Y2Zn17 (R-3m) | DFT-r2SCAN | cell volume (hexagonal axes, 57 atoms) 880.6 Å³
KY2CuS4 (Cmcm) | r²SCAN+rVV10 | volume of the unit cell 716.8 Å³ | number of formula units Z 4 | volume per atom 22.40 Å³
WPtS3Se (Pm) | r²SCAN+rVV10 | unit cell volume (Z = 1) 119.3 Å³ | volume per atom 19.88 Å³
YbUO4 (R-3m) | r²SCAN+rVV10 | conventional cell volume (hexagonal axes) 223.9 Å³ | number of formula units Z 3
Al3In2BN6 (P1) | DFT-PBEsol | cell volume V 130.6 Å³ | number of formula units Z 1
(H3O)Cl (R3m) | DFT-PBE | unit cell volume (hexagonal axes, 15 atoms) 219.5 Å³
VSn2 (P6222) | DFT-r2SCAN | conventional cell volume (Z = 3) 177.5 Å³ | volume per atom 19.72 Å³
SnGe (F-43m) | GFN1-xTB (tight binding) | cell volume 226.3 Å³ | number of formula units Z 4
HfNi5As (P4/mmm) | DFT-PBEsol | cell volume 89.22 Å³ | number of atoms in the cell 7
YCoAl4 (Cmcm) | vdW-DF3-opt2 | unit cell volume 409.3 Å³ | number of atoms in the cell 24 | volume per atom 17.05 Å³
ordered Ge0.625Si0.375 (R3m) | DFT-PBEsol | conventional cell volume (hexagonal axes) 518.5 Å³ | number of atoms in the cell 24
Sb2S2Se (R-3m) | rVV10 | conventional cell volume (hexagonal axes, 15 atoms) 392.8 Å³ | volume per atom 26.19 Å³
LaLuCu2O2S2 (P4mm) | DFT-PBEsol | volume of the conventional unit cell (Z = 1) 121.6 Å³ | volume per atom 15.20 Å³
Zr3Ge2 (P4/mbm) | DFT-r2SCAN | cell volume V (10 atoms) 195.1 Å³
TiZrSi (Cmcm) | DFT-r2SCAN | conventional cell volume (Z = 4) 213.7 Å³
MgPNS2 (P21/c) | r²SCAN+rVV10 | unit-cell volume (Z = 8) 720.8 Å³
ordered Mg0.8Zn0.2O (I4/m) | DFT (LDA) | unit cell volume 183.8 Å³ | number of atoms in the cell 20
Th3PtCd5 (P-6) | DFT-r2SCAN | unit cell volume 223.7 Å³ | number of formula units Z 1
Zr4PtCu (P4/mmm) | DFT-PBEsol | conventional cell volume 115.0 Å³ | number of atoms in the cell 6
Ru3Pt2 (P-3m1) | DFT-PBE | unit-cell volume 82.64 Å³ | number of formula units Z 1
Na2ScPS4 (P2/m) | DFT-r2SCAN | volume of the conventional unit cell 155.3 Å³ | number of atoms in the cell 8
Nb2Tl (I4/mmm) | r²SCAN-L | conventional cell volume 119.3 Å³ | number of formula units Z 2
MnAl (P4/mmm) | DFT-PBEsol | cell volume (Z = 1) 25.54 Å³
In4Pd2GaAl (P-6m2) | PET-OMat-S (machine-learned potential) | conventional cell volume 169.4 Å³ | number of formula units Z 1 | volume per atom 21.17 Å³
InAlPSb (R3m) | SevenNet-l3i5 (machine-learned potential) | conventional cell volume (hexagonal axes) 342.2 Å³ | number of formula units Z 3
B2 MnRh | DFT-PBEsol | unit cell volume (Z = 1) 26.67 Å³
BaSrMg (F-43m) | DFT-PBEsol | unit cell volume (12 atoms) 595.2 Å³
Gd2PBr2 (P-3m1) | r²SCAN+rVV10 | unit cell volume (Z = 1) 138.5 Å³
TaNbO5 (Pm) | DFT-PBEsol | conventional cell volume 96.40 Å³ | number of formula units Z 1
quartz-type BPO4 (P3121) | DFT-r2SCAN | conventional cell volume 172.4 Å³ | number of formula units Z 3
Ca2Pt2Ga (C2/m) | DFT-PBEsol | cell volume (Z = 2) 206.7 Å³
KBrO3 (R3m) | r²SCAN+rVV10 | volume of the conventional unit cell (hexagonal axes, 15 atoms) 243.0 Å³